DFT results

SrAl₂Te₄ (I422) by r2SCAN+rVV10 (remark: without LO-TO splitting) -> highest phonon wavenumber at q = 0 (without LO–TO splitting) 354 cm⁻¹